Simulation summary

Zr2Au2Ga3 (Cmcm)
functional: r2SCAN
energy above hull: 101 meV/atom
cohesive energy: 4.33 eV/atom
states at Fermi level: 0.37 per eV per atom
unenhanced Sommerfeld coefficient: 6.16 mJ/(mol K²)
density: 10.23 g/cm³
formation energy with spin-orbit coupling: -0.520 eV/atom

Ca$_{2}$Cu$_{7}$Ga (No. 115)
functional: r2SCAN
energy above hull: 112 meV/atom
cohesive energy: 3.51 eV/atom
states at Fermi level: 0.43 per eV per atom
unenhanced Sommerfeld coefficient: 10.2 mJ/(mol K²)
density: 6.03 g/cm³

AcMg$_{2}$Pt (No. 63)
functional: r2SCAN
energy above hull: 0.0 meV/atom
cohesive energy: 3.89 eV/atom
states at Fermi level: 0.47 per eV per atom
unenhanced Sommerfeld coefficient: 4.44 mJ/(mol K²)
density: 7.84 g/cm³
formation energy with spin-orbit coupling: -0.716 eV/atom

Fe$_{3}$Ni$_{6}$Ge (No. 11)
functional: r2SCAN
energy above hull: 44 meV/atom
cohesive energy: 4.70 eV/atom
states at Fermi level: 0.62 per eV per atom
unenhanced Sommerfeld coefficient: 14.7 mJ/(mol K²)
density: 8.75 g/cm³

La$_{5}$CeP$_{6}$ (No. 12)
functional: r2SCAN+rVV10
energy above hull: 0.0 meV/atom
cohesive energy: 5.70 eV/atom
states at Fermi level: 0.42 per eV per atom
unenhanced Sommerfeld coefficient: 11.8 mJ/(mol K²)
density: 5.18 g/cm³

Ti$_{2}$TaCu$_{6}$ (No. 191)
functional: r2SCAN
energy above hull: 25 meV/atom
cohesive energy: 4.59 eV/atom
states at Fermi level: 0.45 per eV per atom
unenhanced Sommerfeld coefficient: 9.45 mJ/(mol K²)
density: 9.22 g/cm³
formation energy with spin-orbit coupling: -0.068 eV/atom

Be$_{2}$SnAs$_{3}$ (No. 9)
functional: r2SCAN
energy above hull: 87 meV/atom
cohesive energy: 3.39 eV/atom
states at Fermi level: 0.33 per eV per atom
unenhanced Sommerfeld coefficient: 4.62 mJ/(mol K²)
density: 4.92 g/cm³
formation energy with spin-orbit coupling: -0.149 eV/atom

Sc$_{12}$Ni$_{5}$Zn (No. 71)
functional: r2SCAN
energy above hull: 13 meV/atom
cohesive energy: 4.38 eV/atom
states at Fermi level: 0.90 per eV per atom
unenhanced Sommerfeld coefficient: 38.2 mJ/(mol K²)
density: 4.32 g/cm³

Ba$_{2}$Mg$_{3}$Sn$_{4}$ (No. 12)
functional: r2SCAN
energy above hull: 15 meV/atom
cohesive energy: 3.05 eV/atom
states at Fermi level: 0.30 per eV per atom
unenhanced Sommerfeld coefficient: 6.48 mJ/(mol K²)
density: 4.95 g/cm³
formation energy with spin-orbit coupling: -0.585 eV/atom

MgZr$_{2}$TiC (No. 123)
functional: r2SCAN
energy above hull: 68 meV/atom
cohesive energy: 5.47 eV/atom
states at Fermi level: 0.29 per eV per atom
unenhanced Sommerfeld coefficient: 3.45 mJ/(mol K²)
density: 4.91 g/cm³

V$_{6}$MoMn$_{5}$ (No. 71)
functional: r2SCAN
energy above hull: 15 meV/atom
cohesive energy: 4.34 eV/atom
states at Fermi level: 0.48 per eV per atom
unenhanced Sommerfeld coefficient: 13.6 mJ/(mol K²)
density: 7.00 g/cm³

Mg2FePd9 (P4/mmm)
functional: r2SCAN
energy above hull: 11 meV/atom
cohesive energy: 4.11 eV/atom
states at Fermi level: 0.84 per eV per atom
unenhanced Sommerfeld coefficient: 23.8 mJ/(mol K²)
density: 9.85 g/cm³

PtZnBi (No. 216)
functional: r2SCAN
energy above hull: 133 meV/atom
cohesive energy: 3.43 eV/atom
states at Fermi level: 0.32 per eV per atom
unenhanced Sommerfeld coefficient: 2.25 mJ/(mol K²)
density: 12.15 g/cm³
formation energy with spin-orbit coupling: -0.214 eV/atom

Ca4GaAl (F-43m)
functional: r2SCAN
energy above hull: 39 meV/atom
cohesive energy: 2.74 eV/atom
states at Fermi level: 0.34 per eV per atom
unenhanced Sommerfeld coefficient: 4.80 mJ/(mol K²)
density: 2.31 g/cm³

Ca2Ni3RhSb4 (P-4m2)
functional: r2SCAN
energy above hull: 30 meV/atom
cohesive energy: 3.95 eV/atom
states at Fermi level: 0.63 per eV per atom
unenhanced Sommerfeld coefficient: 14.9 mJ/(mol K²)
density: 6.99 g/cm³
formation energy with spin-orbit coupling: -0.576 eV/atom

Ta$_{2}$NiPt (No. 99)
functional: r2SCAN
energy above hull: 24 meV/atom
cohesive energy: 7.04 eV/atom
states at Fermi level: 0.43 per eV per atom
unenhanced Sommerfeld coefficient: 4.08 mJ/(mol K²)
density: 16.49 g/cm³
formation energy with spin-orbit coupling: -0.475 eV/atom

Sc$_{3}$Cu$_{8}$Ga (No. 160)
functional: r2SCAN
energy above hull: 70 meV/atom
cohesive energy: 4.07 eV/atom
states at Fermi level: 0.56 per eV per atom
unenhanced Sommerfeld coefficient: 15.7 mJ/(mol K²)
density: 6.92 g/cm³

Sr$_{8}$PtAgAu$_{2}$ (No. 10)
functional: r2SCAN
energy above hull: 21 meV/atom
cohesive energy: 2.99 eV/atom
states at Fermi level: 0.51 per eV per atom
unenhanced Sommerfeld coefficient: 14.4 mJ/(mol K²)
density: 4.69 g/cm³
formation energy with spin-orbit coupling: -0.500 eV/atom

K3Ce2ZrS6 (C2/m)
functional: r2SCAN+rVV10
energy above hull: 41 meV/atom
cohesive energy: 4.97 eV/atom
states at Fermi level: 0.29 per eV per atom
unenhanced Sommerfeld coefficient: 8.3 mJ/(mol K²)
density: 3.61 g/cm³

LaPtAuIn (F-43m)
functional: r2SCAN
energy above hull: 127 meV/atom
cohesive energy: 4.66 eV/atom
states at Fermi level: 0.60 per eV per atom
unenhanced Sommerfeld coefficient: 5.68 mJ/(mol K²)
density: 11.98 g/cm³
formation energy with spin-orbit coupling: -0.772 eV/atom

MgPd$_{2}$Pt (No. 225)
functional: r2SCAN
energy above hull: 97 meV/atom
cohesive energy: 4.32 eV/atom
states at Fermi level: 0.38 per eV per atom
unenhanced Sommerfeld coefficient: 3.56 mJ/(mol K²)
density: 11.63 g/cm³
formation energy with spin-orbit coupling: -0.425 eV/atom

IrPtGe (No. 216)
functional: r2SCAN
energy above hull: 50 meV/atom
cohesive energy: 5.86 eV/atom
states at Fermi level: 0.30 per eV per atom
unenhanced Sommerfeld coefficient: 2.16 mJ/(mol K²)
density: 15.92 g/cm³
formation energy with spin-orbit coupling: -0.257 eV/atom

Fe$_{6}$CN (No. 148)
functional: r2SCAN
energy above hull: 150 meV/atom
cohesive energy: 4.96 eV/atom
states at Fermi level: 0.68 per eV per atom
unenhanced Sommerfeld coefficient: 12.80 mJ/(mol K²)
density: 7.34 g/cm³

Ca$_{3}$Pd$_{2}$Sn$_{4}$ (No. 12)
functional: r2SCAN
energy above hull: 25 meV/atom
cohesive energy: 3.78 eV/atom
states at Fermi level: 0.45 per eV per atom
unenhanced Sommerfeld coefficient: 9.54 mJ/(mol K²)
density: 5.90 g/cm³
formation energy with spin-orbit coupling: -0.728 eV/atom